Simulation summary

With r²SCAN, we obtain for rhombohedral Ba₃O₈Sb₂ (R3̄m, rhombohedral) a VB1–VB2 splitting of 0.00 eV.
With r2SCAN+rVV10, we obtain for orthorhombic Ba₃InP₃ (Pnma, orthorhombic) a formation energy from the elements of -1.16 eV/atom.